DFT results

We ran DFT-r2SCAN on ScSbO₃ (C2/c) and found that its volume of the conventional unit cell is 557.6 Å³ and its number of atoms in the cell is 40.